Task: estimate the r²SCAN+rVV10 result for K2CeAu2Se4 (C2/m).
Answer: magnetic moment 0.00 μB/formula unit

Q: What does r²SCAN+rVV10 give for Tl2SiSe3 (P-1)?
A: The magnetic moment is 0.00 μB/formula unit.

Task: estimate the HSE06 hybrid DFT result for monoclinic Nb1 Te4 Ti2 (C2/m) (remark: doubtful: the run may have ended in a false, metastable or unconverged electronic or spin state; another spin order may be lower).
Answer: magnetic moment 1.38 μB/formula unit

Q: What does r²SCAN+rVV10 give for monoclinic Mn1 N3 P1 Zn1 (P2$_{1}$)?
A: The magnetic moment is 0.00 μB/formula unit.